Q: What does r2SCAN give for Pd₇Ag [Fm-3m, no. 225]?
A: The electric field gradient (EFG) Vzz at silver nuclei is 0.00 ×10²¹ V/m².